Formula, Space group, Case, Functional, Remark, Result
Ga1.5Al0.5Se3, "Cc, No. 9", disordered solid solution, r²SCAN, -, heat of formation -0.78 eV atom⁻¹
rhombohedral LaCuO3, -, "Lu atom occupying a La lattice site, sublattice concentration 1/8", r²SCAN, -, substitution energy E_sub 0.80 eV
zinc monoxide (ZnO), -, Li–Li complex (Li_{Zn}–Li_{i}), HSE06, a level of Li_Zn(0) may be missing; Li_Zn probably holds its hole too weakly here, "binding energy of the complex (Fermi energy at the valence band edge, energy released on pairing) 0.73 eV; binding energy of the complex (neutral pair from neutral constituents, energy released on pairing) 3.26 eV"
La5GaSe8, "I-4, No. 82", -, r2SCAN + spin-orbit coupling, -, ratio of a-axis electrical conductivity to relaxation time at 900 K without doping 0.0019 ×10¹⁸ per Ω m s; intrinsic electrical conductivity in the c direction divided by the relaxation time at 900 K 0.00061 ×10¹⁸ per Ω m s
amorphous In85Sn15 oxide, -, -, r2SCAN+rVV10, a learned potential made the glass; this method failed its lab check; its conductivities tend to be low, AF thermal conductivity at 100 K 0.446 W/m·K; AF thermal conductivity at 150 K 0.590 W/m·K; AF thermal conductivity at 200 K 0.691 W/m·K; AF thermal conductivity at 250 K 0.760 W/m·K; AF thermal conductivity at 400 K 0.863 W/m·K; AF thermal conductivity at 500 K 0.893 W/m·K
HgNb2O6, C2/m, -, r²SCAN, -, calculated energy gap 2.61 eV
Co3SnB, "Pm-3m, No. 221", 119Sn Mössbauer parameters, r²SCAN, -, Sn Mössbauer isomer shift with respect to CaSnO3 or SnO2 1.26 mm/s; ΔE_Q(Sn) 0.00 mm/s
Ti4CoCu3, I4mm, "(100) surface, 10.7 Å film", PBEsol, -, DOS within ~0.2 eV of E_F 0.864 states/eV per atom
Ti3MoAu, "Cmcm, No. 63", -, r²SCAN, -, free-carrier plasma energy without interband screening 2.43 eV; minimum unscreened plasma energy over polarizations 1.35 eV; energy of the lowest plasmon mode 13.72 eV; −ε′/ε″ (633 nm) 0.02; solar absorptivity of the opaque material 37 %; daylight transmittance of a 10 nm film 14 %
elemental phosphorus (P), "R-3m, No. 166", -, r2SCAN+rVV10, -, exfoliation energy 12.6 meV/Å²; exfoliation energy 65 meV per atom; interlayer binding energy without relaxation of the isolated layer 31.2 meV/Å²; monolayer IP 6.42 eV
ZnGeSe2, "P3m1, No. 156", holes in the valence band, r2SCAN + spin-orbit coupling, -, "(PF/τ)_max (300 K, abs(S) ≥ 100 μV/K) 12 ×10¹⁰ W/(m K² s)"
NaPrCr2O8, "I-4m2, No. 119", -, r²SCAN, 4f levels left out, hull distance 0.0 meV per atom; calculated density 3.84 g/cm³